cubic BaTiO3 (Pm-3m) / r²SCAN / heat of formation: -3.36 eV/atom [measured: BaTiO3 (P4mm): formation enthalpy -394.8 kcal/mol]
lanthanum palladium thorium telluride (La4Pd2ThTe8) (No. 6) / r2SCAN+rVV10 / heat of formation: -1.52 eV/atom
C12H2AgCl2N4 (No. 13) / r2SCAN+rVV10 / heat of formation: 0.27 eV/atom
bismuth indium selenide (Bi3InSe6) (No. 166), ordering with R-3m symmetry, 0% of pairs unlike / MACE-MPA-0 (machine-learned potential) (remark: doubtful: it includes the strain energy of another functional's geometry) / heat of formation: -0.42 eV/atom
magnesium manganese phosphide (MgMn4P2) (No. 65) / r²SCAN / heat of formation: -0.34 eV/atom
strontium platinum cobalt silicide (Sr2PtCoSi2) (No. 115) / HSE / heat of formation: -0.56 eV/atom
copper molybdenum oxide (Cu2Mo2O5) (No. 10) / r²SCAN / heat of formation: -1.56 eV/atom
intermetallic Mn3Rh2Pt (No. 164) / r²SCAN / heat of formation: -0.54 eV/atom
BaSrFe4O8 (P-31m) / r2SCAN+U / heat of formation: -2.17 eV/atom
Fe10O11F9 (No. 6) / r2SCAN+U / heat of formation: -2.02 eV/atom
α-AlF3 / WC (remark: doubtful: it includes the strain energy of another functional's geometry) / heat of formation: -3.56 eV/atom [measured: formation enthalpy -355.8 kcal/mol (298 K)]
intermetallic Pr11Ni4In9 (No. 65) / r2SCAN+rVV10 / heat of formation: -0.56 eV/atom
Pu2SeF4 (No. 166) / r2SCAN+U / heat of formation: -3.69 eV/atom
sodium silver cadmium sulfide (NaAgCdS2) (No. 156) / GGA-PBEsol / heat of formation: -0.60 eV/atom
Ba4Te3O (No. 221) / HSE (remark: doubtful: it includes the strain energy of another functional's geometry) / heat of formation: -1.86 eV/atom
ordered Hf0.5Zr0.5O2 (No. 65) / LDA (remark: doubtful: it includes the strain energy of another functional's geometry) / heat of formation: -3.84 eV/atom
InNHF (No. 19) / HSE06+D3 / heat of formation: -1.08 eV/atom
iron tin germanide (Fe3SnGe) (No. 166) / r²SCAN / heat of formation: 0.01 eV/atom
Zn8Se3Te5 (Cm) / HSE (remark: doubtful: it includes the strain energy of another functional's geometry) / heat of formation: -0.68 eV/atom
Ga3AlNAs3 (No. 160) / LAK / heat of formation: -0.30 eV/atom
CuMnTeO6 (P42nm) / r2SCAN+U / heat of formation: -1.30 eV/atom
intermetallic Hf2Rh9Sn (No. 123) / r²SCAN / heat of formation: -0.61 eV/atom
Al4NP3 (No. 38) / PET-OMat-S+D3(BJ) (machine-learned potential) / heat of formation: -0.61 eV/atom
intermetallic RuCuGa2 (No. 123) / MS1 / heat of formation: -0.24 eV/atom